Calculated properties

crystal; symmetry; theory; remark; volume of the conventional unit cell [Å³]; number of atoms in the cell
MgZnO₂; P4/mmm; WC; -; 38.32; 4
Ba₂NiCu; Amm2; MACE-MPA-0 (machine-learned potential); doubtful: it relaxed to a cell whose proportions differ from the given one's by over 8%; 270.0; 8